Calculated properties

Pb2EuSbO6 (R-3) by r2SCAN meta-GGA → ab-plane effective electron mass 9.1 m₀, effective mass of electrons along the crystallographic c axis 4.2 m₀
Tl2PaI2Br4 (C2/m) by r2SCAN+rVV10 → conduction-band effective mass at 24° from the normal to the (001) plane 3.2 m₀, electron m* (∥ b) 5.2 m₀, electron effective mass along a direction 5° from [101̄] 8.3 m₀
β-triniobium octabromide by r2SCAN+rVV10 → ab-plane effective electron mass 5.2 m₀, effective mass of electrons along the crystallographic c axis 33 m₀
CeCl2F (C2/c) by r2SCAN+U → electron effective mass along the a axis 44 m₀
PaNi₂Rb₃O₆ (C2/m) by r2SCAN+U → m_e* along [101] 6.5 m₀
C11H11N5O7 (P-1) by r2SCAN+rVV10 → electron m* at 3° relative to the a axis 7.8 m₀, conduction-band effective mass at 4° to the b direction 20 m₀
BaCo2Sn2O7 (C2/m) by r2SCAN+U → electron effective mass along the a axis 0.28 m₀, electron m* (∥ b) 0.28 m₀, effective mass of electrons along the ab-plane normal 0.37 m₀
AlBa₂SiP (P2₁/m) by r2SCAN+rVV10 → electron m* (∥ b) 0.33 m₀, electron effective mass along a direction 13° from [101] 0.39 m₀, m_e* along [101̄] 1.8 m₀
AgLi₂SbBr₆ (R3) by r2SCAN+rVV10 → ab-plane effective electron mass 1.6 m₀, effective mass of electrons along the crystallographic c axis 0.88 m₀
Na₃HO (P2₁/m) by r2SCAN meta-GGA → electron effective mass along a direction 8° from [101] 0.54 m₀, electron effective mass along a direction 11° from [101̄] 0.72 m₀, electron m* (∥ b) 0.76 m₀
VZnP₂O₇ (P1̄) by r2SCAN+U → conduction-band effective mass at 13° to the b direction 0.49 m₀, electron eff. mass (23° off the (100) normal) 0.57 m₀, conduction-band effective mass at 17° from the normal to the (001) plane 0.68 m₀
C₁₅H₁₆N₂O₃ (P1̄) by r2SCAN+rVV10 → electron m* at 4° relative to the a axis 2.7 m₀, conduction-band effective mass at 24° to the b direction 7.3 m₀, electron effective mass along a direction 14° from [111] 38 m₀
Yb(CH3ON)2(HCO2)3 (C2) by r2SCAN meta-GGA → electron m* at 3° relative to the a axis 24 m₀
Ga₂Mg₃Se₆ (R3) by r2SCAN+rVV10 → ab-plane effective electron mass 0.26 m₀, effective mass of electrons along the crystallographic c axis 0.29 m₀
TlPbBiCl6 (P-31c) by r2SCAN+rVV10 → ab-plane effective electron mass 0.61 m₀, effective mass of electrons along the crystallographic c axis 1.3 m₀
C₄H₁₂BrN (P4/nmm) by r2SCAN+rVV10 → ab-plane effective electron mass 0.58 m₀, effective mass of electrons along the crystallographic c axis 3.0 m₀